Calculated properties

| crystal | symmetry | case | functional | remark | result | experiment |
|---|---|---|---|---|---|---|
| intermetallic Au3In | Pm-3m | - | PBEsol | - | mean density of states in a window of roughly ±0.4 eV centred on E_F 0.325 states/eV per atom; highest Γ-point phonon frequency of the simulation cell 147.1 cm^-1 | - |
| Na2Pt(OH)6 | P-3 | - | r²SCAN+rVV10 | - | in-plane (ab) electron effective mass 1.8 m₀; electron effective mass m_e* along the c direction 1.2 m₀ | - |
| Bi3SbSe3 | P21/m | (001) surface, ending in BiSe2 over 2 Bi | r²SCAN+rVV10 | - | calculated surface electronic gap 0.55 eV | - |
| Ce2 P1 S1 | I4_1/amd | - | r2SCAN | - | Ce 5d orbital occupancy per atom 2.0; Ce 4f orbital occupancy per atom 1.2; occupied Ce 4f band centre relative to E_F -0.52 eV; P 3p orbital occupancy per atom 3.8; occupied P 3p band centre relative to E_F -2.72 eV; S 3p orbital occupancy per atom 4.5 | - |
| amorphous tantalum lanthanum lead oxide (La/(Ta+La+Pb) = 0.29, Pb/(Ta+La+Pb) = 0.18) | - | - | r2SCAN | a learned potential made the glass | DC dielectric constant 20.481 | - |
| CaCoO3 | P21/m | - | r²SCAN+U | - | AFM ordering temperature (T_N) 12 K; magnetic transition temperature from mean-field theory (MFT) 26 K; Weiss constant θ -21 K; magnon bandwidth W 17 meV; maximum magnon velocity v_max 5.4 km s⁻¹ | CaCoO3 (orthorhombic perovskite, Pnma): Néel temperature = 95 K |
| Cl1 H4 K5 | R-3m | - | PBEsol | - | lowest ω_opt(Γ) (< 0 if imaginary) 46.84 cm^-1 | - |
| magnesium rhodium platinum silicide Mg2RhPt3Si4 | P-4m2 | - | r2SCAN | - | NN Pt–Si separation 2.36 Å; NN Rh–Si separation 2.41 Å; NN Mg–Si separation 3.00 Å | - |
| Ge2 Pb1 Si1 | Pmm2 | +0.75% biaxial strain in the (001) plane | PET-OMat-S (machine-learned potential) | - | average volume per atom 27.5 A^3/atom | - |
| Al1 Se1 Si1 | R-3m | - | r²SCAN+rVV10 and r²SCAN | - | strongest infrared line wavenumber 295 cm^-1; IR intensity of the most intense mode 503 km/mol; ΣI_IR 603 km/mol; maximum polar-mode LO frequency ω_LO 459 cm^-1 | - |
| strontium bismuth selenide Sr3Bi2Se6 | R-3m | Ge-for-Bi substitution, 1 in 6 | HSE06+D3(BJ) | doubtful | calculated widest band gap in the vicinity of the Fermi level 0.701 eV | - |
| N2H9InP2O8 | Fdd2 | - | r2SCAN | - | powder SHG coefficient 0.53 pm/V; largest nonlinear optical coefficient d with fundamental and second harmonic polarised in the same direction 1.03 pm/V; Miller's rule coefficient Δ 0.121 pm/V | - |
| ordered In2.5Ga0.5N2As | Cm | neutral interstitial Ga, 24-atom cell, from the pure elements | PET-OMAD-S (machine-learned potential) | - | ΔE_f 2.09 eV | - |
| B2 C2 Mg1 | Cmce | B vacancy, site 8f at 0 0.09 0.22 | r²SCAN with HSE06 band edges | further charges may be stable | emission FWHM at 300 K for electron capture in charge state 0 0.40 eV | - |
| yttrium ruthenium silicide Y3RuSi3 | C2/m | - | r2SCAN | - | E_hull 0.0 meV/atom; cohesive energy 5.58 eV per atom; ρ_calc 5.28 g/cm³ | - |
| intermetallic La2Zn3Al | Fmmm | - | r2SCAN | - | worst-axis ρ_0λ 25.5 ×10⁻¹⁶ Ω m²; spin polarization of the current 14 % | - |
| calcium palladium boride CaPd5B2 | Immm | - | r2SCAN | - | worst-axis ρ_0λ 28.6 ×10⁻¹⁶ Ω m² | - |
| strontium magnesium iodide SrMg3I8 | R-3m | - | r²SCAN+rVV10 | - | ΔH_f -1.37 eV per atom | - |
| Y5Tl3 | P63/mcm | - | r2SCAN | - | unscreened intraband plasma energy 1.66 eV; smallest principal Drude plasma energy ħω_p 1.58 eV; plasmonic FOM (−Re ε/Im ε) at 633 nm 0.01; solar energy absorption of an opaque layer 49 %; daylight transmittance of a 10 nm film 33 %; average interband ε₂ between 800 and 2500 nm 26 | - |
| willemite-II Si3N4 | I-43d | +1.5% biaxial strain in the (001) plane | PBEsol | doubtful | reciprocal of the direction-averaged inverse hole effective mass 1.326 m₀ | - |
| ordered Pb2Hf0.5Ti0.5O4 | P-4b2 | wavelength: 589 | HSE06 with independent particles, at 589 nm | - | sub-direct-gap refractive index at 589 nm calculated with the HSE06 hybrid functional 2.27; optical birefringence at λ = 589 nm calculated from HSE06 bands (provided ħω is below the direct bandgap) 0.017 | - |
| intermetallic VMnFeIn | F-43m | on the lattice of VMnFeAl | MS-PBEl | doubtful | mean density of states in a window of roughly ±0.2 eV centred on E_F 0.576 states/eV per atom; average band velocity magnitude at E_F 2.013 10⁵ m/s; spin polarization P close to the Fermi level -87.09 %; maximum site-projected spin moment 1.505 μ_B | - |
| Co1 N2 Se2 | C2/m | - | r²SCAN+rVV10 | - | net magnetic moment μ 0.00 Bohr magnetons per atom | - |
| La4SnPS2 | P2/m | - | r²SCAN+rVV10 | - | zz component of the Sn electric-field-gradient tensor in its principal axis system 1.48 ×10²¹ V/m²; EFG asymmetry parameter η at the Sn site 0.76; zz component of the P electric-field-gradient tensor in its principal axis system 0.82 ×10²¹ V/m²; EFG asymmetry parameter η at the P site 0.29 | - |